Computed values

| crystal | space group | theory | longest C–neighbour distance in the first coordination sphere [Å] |
|---|---|---|---|
| C6H6In2F2O4 | P-1 | r2SCAN+D3(BJ) | 1.397 |